* marcasite-type osmium diphosphide (Pnnm): DFT (r2SCAN) cell volume V (6 atoms) 88.71 Å³, volume per atom 14.78 Å³
* monoclinic NH4SnF3 (Cm): HSE06+D3 unit cell volume 214.4 Å³, number of formula units Z 2
* tetragonal Os4Au5 (I4/mmm): DFT (r2SCAN) unit-cell volume (Z = 2) 287.9 Å³
* hexagonal Th2Mn12P7 (P-6): DFT (r2SCAN) unit-cell volume 305.8 Å³, number of atoms in the cell 21